Calculated properties

r²SCAN predicts that YFeCo (Imma) has an absorption of a small sphere in water (400 to 700 nm) of 15 μm²/μm³ and an absorption of a small sphere in water (700 to 1350 nm) of 4.1 μm²/μm³. r²SCAN predicts that WC-type MoN (P-6m2) has an absorption of a small sphere in water (400 to 700 nm) of 22 μm²/μm³ and an absorption of a small sphere in water (700 to 1350 nm) of 2.9 μm²/μm³. r²SCAN predicts that dysprosium disulfide (DyS₂) (P4/nmm) has an absorption of a small sphere in water (400 to 700 nm) of 31 μm²/μm³ and an absorption of a small sphere in water (700 to 1350 nm) of 2.5 μm²/μm³. r²SCAN predicts that LaMg8Ir4 (I4/mmm) has an absorption of a small sphere in water (400 to 700 nm) of 21 μm²/μm³ and an absorption of a small sphere in water (700 to 1350 nm) of 7.1 μm²/μm³. r²SCAN gives La₂PtAuAl₆ (P4mm) an absorption of a small sphere in water (400 to 700 nm) of 15 μm²/μm³ and an absorption of a small sphere in water (700 to 1350 nm) of 4.8 μm²/μm³. r²SCAN predicts that Ni₂TiGa (P6₃/mmc) has an absorption of a small sphere in water (400 to 700 nm) of 11 μm²/μm³ and an absorption of a small sphere in water (700 to 1350 nm) of 4.3 μm²/μm³. r²SCAN predicts that Ti₅Rh₄Zn (P4/mmm) has an absorption of a small sphere in water (400 to 700 nm) of 13 μm²/μm³ and an absorption of a small sphere in water (700 to 1350 nm) of 6.4 μm²/μm³. r²SCAN predicts that BaAg₆Sn₂ (P4/mmm) has an absorption of a small sphere in water (400 to 700 nm) of 20 μm²/μm³ and an absorption of a small sphere in water (700 to 1350 nm) of 7.0 μm²/μm³. r²SCAN predicts that Pt₅InSn (P4/mmm) has an absorption of a small sphere in water (400 to 700 nm) of 13 μm²/μm³ and an absorption of a small sphere in water (700 to 1350 nm) of 3.5 μm²/μm³. r²SCAN predicts that TbMgNi (Cmcm) has an absorption of a small sphere in water (400 to 700 nm) of 18 μm²/μm³ and an absorption of a small sphere in water (700 to 1350 nm) of 4.4 μm²/μm³. r²SCAN gives Y2GaSi2 (C2/m) an absorption of a small sphere in water (400 to 700 nm) of 14 μm²/μm³ and an absorption of a small sphere in water (700 to 1350 nm) of 5.3 μm²/μm³. r²SCAN predicts that AgSnIrS₃ (Cmcm) has an absorption of a small sphere in water (400 to 700 nm) of 9.1 μm²/μm³ and an absorption of a small sphere in water (700 to 1350 nm) of 2.1 μm²/μm³.